DFT results

ScVO4 [Cmcm]
functional: r²SCAN
wavenumber of the lowest-lying optical phonon at the Brillouin zone centre (negative if imaginary): 142.1 1/cm
orientation-averaged linear thermal expansion coefficient α_L(300 K): 4.962 ppm/K
mean Gruneisen parameter ⟨γ⟩ (300 K): 0.551
C_p at 300 K: 108.78 J/(mol K)
entropy at 298.15 K: 104.28 J/(mol K)
lab value: ScVO4 (zircon, I41/amd): linear thermal expansion coefficient = 3.9 10⁻⁶/K (along a, 293 to 1473 K, high-temperature XRD)

Al2BP3 [I-4m2, #119]
functional: r²SCAN
wavenumber of the lowest-lying optical phonon at the Brillouin zone centre (negative if imaginary): 134.7 1/cm
orientation-averaged linear thermal expansion coefficient α_L(300 K): 3.869 ppm/K
mean Gruneisen parameter ⟨γ⟩ (300 K): 0.665
C_p at 300 K: 115.98 J/(mol K)
entropy at 298.15 K: 104.70 J/(mol K)